First-principles data

Na2Zn(SeO4)2·2H2O in P-1 by r2SCAN meta-GGA -> mean on site force constant (Na) 41 N/m, mean on site force constant (Zn) 143 N/m, mean on site force constant (H) 249 N/m, mean on site force constant (Se) 946 N/m, mean on site force constant (O) 320 N/m
CsLiAm2O4 in Cmcm by r2SCAN meta-GGA -> resistivity times mean free path along worst axis 387 ×10⁻¹⁶ Ω m², spin polarisation of current 100 %
film of cubic Al(111) on cubic Na2O(111) by r2SCAN+rVV10 (remark: this method failed a lab check: work of separation) -> work of separation 0.667 J/m²
Sr2Pt4Si3 in I-4m2, under biaxial strain of -3% in the (100) plane, other dimensions fixed by r2SCAN meta-GGA -> reflectance at 589 nm 45.60 %, refractive index at 589 nm 2.502, extinction coefficient at 589 nm 2.476, refractive index at 193 nm 1.581, extinction coefficient at 193 nm 1.704